At the PBEsol level, Cs₂K₂ZnP₂ in R3̄m, #166 shows an electron band mass of 0.28 m0. According to r2SCAN+rVV10, Cs2MnP2Se6 in P21/c has an electron band mass of 2.20 m0. At the r2SCAN+D3(BJ)-ATM level, C₄H₁₂I₆O₄Ta₂ in P1̄, #2 (remark: doubtful) shows an electron band mass of 6.21 m0. At the r2SCAN+rVV10 level, 3R-niobium(IV) sulfide shows an electron band mass of 2.40 m0. According to r2SCAN, bromoform (CHBr₃) in P6₃, #173 (under an applied pressure of 2 GPa) has an electron band mass of 1.14 m0. According to r2SCAN+rVV10, C₁₀H₁₁NO₂ in P2₁, #4 has an electron band mass of 7.10 m0. According to SCAN, ZrSi₂O₆ in C222, #21 (under an applied pressure of 5 GPa) has an electron band mass of 0.58 m0. At the rev-vdW-DF2 level, Ga₃Se₂S in P3m1, #156 shows an electron band mass of 0.14 m0. At the HSE06 level, Co₂V₂O₇ (cobalt(II) pyrovanadate) in C2/c, #15 (remark: doubtful) shows an electron band mass of 2.46 m0. According to HSE06, TaInF₆ in Fm3̄m, #225 has an electron band mass of 2.51 m0. According to HSE06+D3, C₇F₅N in Pc, #7 (remark: doubtful) has an electron band mass of 8.54 m0. At the SCAN+rVV10 level, TlMgSbBr₆ in P3̄1c, #163 (remark: doubtful) shows an electron band mass of 0.73 m0. At the r2SCAN level, BaLaCuS₃ in Pnma, #62 shows an electron band mass of 0.86 m0. At the r2SCAN+rVV10 level, Hg3HfS2Cl6 in P21/c shows an electron band mass of 0.81 m0. At the PBEsol level, Ca₄Sn₂S₃O₅ in Pm, #6 (+1% (001) biaxial strain, out-of-plane dimension fixed) shows an electron band mass of 0.31 m0. According to PBEsol, Ag₂GeO₃ (silver metagermanate) in Cc, #9 has an electron band mass of 0.52 m0. At the r2SCAN+rVV10 level, K2CaHgBr6 in R3 shows an electron band mass of 0.64 m0. At the r2SCAN+U level, Ba₃Mn₂ZrO₉ in P6₃/mmc, #194 shows an electron band mass of 19.00 m0. At the r2SCAN+rVV10 level, K4NdEr3Se8 in R-3m shows an electron band mass of 0.57 m0. At the r2SCAN+rVV10 level, Bi₂Sb₂Te₃Se₃ in R3m, #160 shows an electron band mass of 0.23 m0. According to LDA, CsNaMnH6 in F-43m has an electron band mass of 2.55 m0. According to r2SCAN, Ag₂RuO₄ in Pnma, #62 has an electron band mass of 2.90 m0. At the LAK level, TiAuAl in F4̄3m, #216 shows an electron band mass of 0.86 m0. According to M06-SX, SrNiF₆ in R3̄, #148 has an electron band mass of 3.69 m0.